Simulation summary

| Crystal | Symmetry | Theory | Volume of the unit cell (Z = 2) [Å³] |
|---|---|---|---|
| Zn$_{2}$SiSe$_{4}$ | I$\bar{4}$ | r2SCAN+rVV10 | 319.5 |